Computed values

Formula	Method	Remark	Result
I41/amd ScVO4(101) on F-43m GaAs(110)	r²SCAN+rVV10 with HSE06 band edges	-	ΔE_v (ScVO4 relative to GaAs) -3.59 eV; ΔE_c (ScVO4 relative to GaAs) -0.752 eV
rhombohedral RbSmS2(11-20)/orthorhombic YCuS2(001) stack	r²SCAN+rVV10 with HSE06 band edges	4f levels left out	ΔE_v (RbSmS2 relative to YCuS2) -0.07 eV; ΔE_c (RbSmS2 relative to YCuS2) 0.37 eV